Ca₂ZnSnO₅ [Cmc2₁] | r2SCAN | conduction-band Fröhlich electron–phonon coupling constant: 1.53 | electron polaron stabilization energy: 101 meV | m*_pol (electron): 0.44 m0 | hole Fröhlich coupling constant: 4.95 | E_b (hole polaron): 342 meV | mean energy of the longitudinal polar phonons: 65 meV